GdSBr (P4/nmm)
functional: MACE-MPA-0 (machine-learned potential)
volume per atom: 24.2 Å³/atom

ordered Mg0.5Zn0.5InSn (Ibam)
functional: PET-OMat-S (machine-learned potential)
volume per atom: 25.8 Å³/atom

ordered Sc0.5Al0.5N (P-4m2), at 6 GPa
functional: WC
volume per atom: 11.9 Å³/atom

CdIn2Se4 (R-3m)
functional: HSE06+D3
volume per atom: 27.0 Å³/atom

ordered Y2Ga0.5Sc0.5N3 (C2/m)
functional: r²SCAN
volume per atom: 13.4 Å³/atom

ordered Hf0.5Zr0.5SSe (Cm), +1% uniaxial strain along [010]
functional: HSE06+D3
volume per atom: 24.5 Å³/atom

ordered Ba0.5Ca0.5Ag2 (P6/mmm)
functional: r²SCAN
volume per atom: 26.4 Å³/atom

Mo3Al2GeSi3 (I4mm)
functional: r2SCAN+rVV10
volume per atom: 14.2 Å³/atom